CaPb3 [Pm-3m]
functional: PBEsol
unit-cell volume: 115.2 Å³
number of atoms in the cell: 4
volume per atom: 28.81 Å³

In5Li5Ni3O15Zn2 [Cm]
functional: r2SCAN
cell volume V (60 atoms): 641.4 Å³
volume per atom: 10.69 Å³

La3Sc [Pm-3m]
functional: PBE
volume of the conventional unit cell (4 atoms): 134.5 Å³

Zr2TeSe6 [C2/m]
functional: PBEsol
volume of the conventional unit cell (18 atoms): 461.7 Å³

CrGeO4 [I4_1md]
functional: r²SCAN+U
unit cell volume (24 atoms): 225.4 Å³

aluminum arsenide (AlAs)
functional: PET-OMat-S+D3(BJ) (machine-learned potential)
unit cell volume: 182.3 Å³
number of atoms in the cell: 8

K4ZnBi2 [R-3m]
functional: PET-OMAD-S (machine-learned potential)
unit cell volume (hexagonal axes, Z = 3): 910.6 Å³
volume per atom: 43.36 Å³

Co2La3Zn9 [Immm]
functional: r2SCAN
unit cell volume (Z = 2): 524.4 Å³

aluminum tantalate (AlTaO4) [I4_1/amd]
functional: PBEsol
cell volume (Z = 4): 253.7 Å³

half-Heusler yttrium palladium bismuthide
functional: LDA
volume of the unit cell: 282.0 Å³
number of formula units Z: 4

Ta4Nb2Mn7H3 [R32]
functional: r2SCAN
unit-cell volume (hexagonal axes): 625.0 Å³
number of formula units Z: 3
volume per atom: 13.02 Å³

Al3AsIn3PSb4 [Cm]
functional: PET-OMat-S (machine-learned potential)
unit cell volume: 726.1 Å³
number of atoms in the cell: 24
volume per atom: 30.25 Å³

Cs2LiO6Os2 [R-3]
functional: PBE
unit cell volume (hexagonal axes, Z = 3): 887.4 Å³

hcp Re [P63/mmc]
functional: PET-OMAD-S (machine-learned potential)
cell volume V: 29.12 Å³
number of atoms in the cell: 2

Hf5NaSi7Te7Ti2 [C2/c]
functional: r2SCAN
cell volume (88 atoms): 2150 Å³

Al2As4Ga3Sb [R3m]
functional: PET-MAD-S 1.6 (machine-learned potential)
volume of the conventional unit cell (hexagonal axes): 723.5 Å³
number of formula units Z: 3

In3Pd2Ti3 [P-62m]
functional: r2SCAN
unit cell volume (Z = 1): 145.0 Å³
volume per atom: 18.13 Å³

GaRu2Y2 [Immm]
functional: HISS
unit cell volume (10 atoms): 198.2 Å³
volume per atom: 19.82 Å³

β-diniobium nitride [P-31m]
functional: PET-OMat-S (machine-learned potential)
unit cell volume (Z = 3): 124.2 Å³

NbTe8V3 [Cm]
functional: r²SCAN+rVV10
unit cell volume (24 atoms): 648.5 Å³
volume per atom: 27.02 Å³

Ga2NY4 [I4/mmm]
functional: r2SCAN
unit cell volume (Z = 2): 326.2 Å³
volume per atom: 23.30 Å³

Ge2I4Te3 [P-3m1]
functional: r²SCAN+D4
cell volume V (Z = 1): 322.5 Å³
volume per atom: 35.83 Å³

Mn2CuPd6 [Fmmm]
functional: PBEsol
volume of the unit cell (Z = 4): 503.5 Å³
volume per atom: 13.99 Å³

Ca2Cl3O2 [C2/m]
functional: MACE-MPA-0 (machine-learned potential)
remark: doubtful: it relaxed to a cell whose proportions differ from the given one's by over 8%
unit cell volume (Z = 2): 314.7 Å³
volume per atom: 22.48 Å³